Calculated properties

With r2SCAN, we obtain for CsB3C2N2 (P-6) a ΔE$_f$ of -0.8 eV per atom.